With r2SCAN+D4, we obtain for Tb3Fe5O12 [Ia-3d] a unit cell dimension a of 12.347 angstrom. Measurements on it find a = 12.436 Å (garnet, 298 K).
With rVV10, we obtain for Sn3Br2I4 [P-3m1] a unit cell dimension a of 4.485 angstrom and a unit-cell parameter c of 20.23 angstrom.